monoclinic ZnHg3SeTe3 in Cm, #8 | SOGGA | volume of the unit cell 495.2 Å³ | number of formula units Z 2
cubic GeS2Br6F6 in Pa-3, #205 | r2SCAN+D4 | volume of the unit cell (Z = 4) 1687 Å³
tetragonal Pb2TeSe in P4/nmm, #129 | SevenNet-l3i5 (machine-learned potential) | volume of the unit cell 262.5 Å³ | number of formula units Z 2 | volume per atom 32.81 Å³
orthorhombic GaSrSbSe4 in Ama2, #40 | r2SCAN+rVV10 | volume of the unit cell 791.0 Å³ | number of formula units Z 4
DyS2 in P4/nmm | r2SCAN | volume of the unit cell (6 atoms) 117.7 Å³
indium monoantimonide-I | PET-OMat-S (machine-learned potential) | volume of the unit cell 291.8 Å³ | number of formula units Z 4
monoclinic CaCl2F8 in C2/m, #12 | r2SCAN | volume of the unit cell (22 atoms) 346.5 Å³
trigonal SiSn in P-3m1, #164 | PET-OMAD-S (machine-learned potential) | volume of the unit cell 105.9 Å³ | number of formula units Z 2
wurtzite-stannite SnHgAg2S4 | r2SCAN+rVV10 | volume of the unit cell (Z = 2) 388.8 Å³
C3IN in P21/m | rVV10 | volume of the unit cell (Z = 2) 206.6 Å³
rhombohedral BeCu6Mg6 in R-3m, #166 | r2SCAN | volume of the unit cell (hexagonal axes) 575.6 Å³ | number of formula units Z 3
tetragonal Ti2Na2As2O in I4/mmm, #139 | AM05 | volume of the unit cell 247.8 Å³ | number of formula units Z 2
tetragonal MgTi in P4/nmm, #129 | EAM (force field) | volume of the unit cell 80.47 Å³ | number of atoms in the cell 4 | volume per atom 20.12 Å³
hexagonal Pt2Ir3La in P6/mmm, #191 | PET-OMat-S (machine-learned potential) | volume of the unit cell (6 atoms) 110.3 Å³
trigonal ordered Cd0.25Zn0.75O in P3m1, #156 | PBEsol | volume of the unit cell (8 atoms) 101.9 Å³
In4AlAs3Sb2 in Cm | PBEsol | volume of the unit cell 587.2 Å³ | number of atoms in the cell 20 | volume per atom 29.36 Å³